Computed values

[r2SCAN] Ti5GeSb2 (I4/mcm, #140): elongation of the equilibrium shape = 1, flatness of the equilibrium shape = 1.05, share of the equilibrium shape on its main form of face = 44 %, mean surface energy of the equilibrium shape = 1.57 J/m², formation energy of a 5 nm particle = -0.444 eV per atom, sphericity of the equilibrium shape = 0.96